PBEsol run on LiSnBi (R-3m) finished: unit cell volume (hexagonal axes, 18 atoms) = 487.8 Å³